Calculated properties

With r²SCAN+rVV10, we obtain for face-centered cubic Au(110) grown on orthorhombic CsS(011), fit 4 (remark: this method failed a lab check: work of separation) a work of separation of 0.571 J/m². Calculations on orthorhombic Pb₃O₄(100) grown on rhombohedral YOF(0001) with r²SCAN+rVV10 yield a work of separation of 0.44 J/m², a shortest distance across of 2.40 Å and an interface dipole of 0.06 eV. With r²SCAN+rVV10, we obtain for MAX-phase Ti₂GaN(0001) grown on orthorhombic NiSi(111) a work of separation of 4.46 J/m², a shortest distance across of 2.31 Å and a contact potential of 0.12 eV. With r²SCAN+rVV10, we obtain for P-6m2 GaSe(0001) on F-43m ZnS(111)A a work of separation of 0.177 J/m², a shortest distance across of 3.41 Å and an interface dipole of -0.0539 eV. Calculations on cubic SrMg(110) grown on tetragonal ZnGeAs₂(101) with r²SCAN+rVV10 (remark: this method failed a lab check: work of separation) yield a work of separation of 1.62 J/m². With r²SCAN+rVV10, we obtain for Pnnm RuSb2(110) on F-43m TaRuSb(110) a work of separation of 1.93 J/m², a shortest distance across of 2.51 Å and an interface dipole of 0.20 eV. With r²SCAN+rVV10, we obtain for cubic CuBr(110) grown on tetragonal AlInAs₂(100) [zincblende (110)], fit 3 a work of separation of 0.76 J/m², a shortest distance across of 2.30 Å and an interface dipole of -0.22 eV. Calculations on cubic Nb₃Pt(111) grown on CaF2-type NiSi₂(111) with r²SCAN+rVV10 yield a work of separation of 3.96 J/m², a shortest distance across of 2.44 Å and a contact potential of -0.566 eV. Calculations on R-3m PdCoO2(01-12) on P-4m2 InGaAs2(100) [zincblende (110)] with r²SCAN+rVV10 (remark: this method failed a lab check: work of separation) yield a work of separation of 1.36 J/m². Calculations on Pnma NiGe(001) on Fd-3m YRh2(100) with r²SCAN+rVV10 yield a work of separation of 3.58 J/m², a shortest distance across of 2.43 Å and a contact potential of 0.737 eV. Calculations on monoclinic BiVO₄(110) grown on orthorhombic K₂S₃(110), fit 2 with r²SCAN+rVV10 yield a work of separation of 0.465 J/m², a shortest distance across of 2.61 Å and an interface dipole of 0.112 eV. Calculations on tetragonal Ta₃B₂(110) grown on orthorhombic SrCaGe(100) with r²SCAN+rVV10 (remark: this method failed a lab check: work of separation) yield a work of separation of 2.02 J/m². With r²SCAN+rVV10, we obtain for Ru(0001) on Sr-ended SrZrO3(101) (orthorhombic perovskite structure) (remark: this method failed a lab check: a work of adhesion's change between two substrates) a work of separation of 1.04 J/m², a work of adhesion (at most twice the metal's surface energy) of 1.04 J/m² and a contact angle of 133 degrees. With r²SCAN+rVV10, we obtain for L12-ordered CuAu₃(100) grown on cubic SrN₂O₆(100) (remark: this method failed a lab check: work of separation) a work of separation of 0.47 J/m². With r²SCAN+rVV10, we obtain for orthorhombic TiGe₂(001) grown on monoclinic Nb₂O₅(100) (remark: this method failed a lab check: work of separation) a work of separation of 1.32 J/m². With r²SCAN+rVV10, we obtain for trigonal CaSb₂O₆(101̄1) grown on tetragonal Bi₂O₂Se(112) a work of separation of 0.885 J/m², a shortest distance across of 2.00 Å and an interface dipole of 0.769 eV. With r²SCAN+rVV10, we obtain for hexagonal WN(0001) grown on fcc Cu(111), fit 2 a work of separation of 4.71 J/m², a shortest distance across of 2.46 Å and a contact potential of 0.348 eV. Calculations on C49 ZrSi₂(010) grown on tetragonal AgLaOS(001) with r²SCAN+rVV10 (remark: this method failed a lab check: work of separation) yield a work of separation of 2.37 J/m². Calculations on monoclinic AlGa₃N₄(010) [wurtzite (11-20)] grown on orthorhombic LaInO₃(110) with r²SCAN+rVV10 yield a work of separation of 2.15 J/m², a shortest distance across of 1.79 Å and an interface dipole of 1.06 eV. Calculations on Fd-3m HfMo2(100) on I41/a SrZnF4(001) with r²SCAN+rVV10 (remark: this method failed a lab check: work of separation) yield a work of separation of 1.98 J/m². Calculations on monoclinic As₂Se₃(010) grown on cubic antiperovskite Sr₃BiN(110) with r²SCAN+rVV10 yield a work of separation of 0.95 J/m², a shortest distance across of 1.75 Å and an interface dipole of 2.25 eV. With r²SCAN+rVV10, we obtain for cubic HfC(100) grown on triclinic Fe₃Al₂Si₃(001) (remark: this method failed a lab check: work of separation) a work of separation of 2.88 J/m². Calculations on hexagonal Co(0001) grown on apatite Ca₅P₃O₁₂F(0001) with r²SCAN+rVV10 (remark: this method failed a lab check: work of separation) yield a work of separation of 0.646 J/m². With r²SCAN+rVV10, we obtain for monoclinic As₂Se₃(010) grown on chalcopyrite MgGeAs₂(001) a work of separation of 0.65 J/m², a shortest distance across of 2.40 Å and an interface dipole of 0.32 eV.